formula	symmetry	system	functional	result
YAgSb2	P4/nmm	(102) surface, ending in AgSb over Y	r2SCAN	outer atoms move out from slab middle (Ag) -0.34 Å; outer atoms move out from slab middle (Sb) 0.14 Å
La2NiSb	Pnma	121Sb Mössbauer spectrum	r2SCAN+rVV10	isomer shift against InSb (Sb) 1.48 mm/s; quadrupole coupling (Sb) 2.00 mm/s; field gradient Vzz (Sb) -4.56 ×10²¹ V/m²; field gradient's asymmetry (Sb) 0.74